DFT results

Crystal  Symmetry  Functional  Result
La4Cd2Zn2Sb3PO4  Fmm2  PBEsol  average distance from P to its 4 nearest neighbors 2.594 Å
BaYBi  I4/mmm, No. 139  PBEsol  ΔHf -0.7 eV/atom
Aurivillius-phase Bi2NbO5F  Pca2_1, No. 29  r2SCAN  oxygen 2p occupation number per atom 4.9; centroid of the occupied O 2p PDOS (E_VBM = 0) -2.59 eV; fluorine 2p occupation number per atom 5.6; centroid of the occupied F 2p PDOS (E_VBM = 0) -4.10 eV
CuZnO(AsO4)  Pnnm, No. 58  r2SCAN  mean net atomic charge of Cu from Bader analysis 1.35 e; mean net atomic charge of Zn from Bader analysis 1.46 e; mean net atomic charge of As from Bader analysis 2.85 e; mean net atomic charge of O from Bader analysis -1.13 e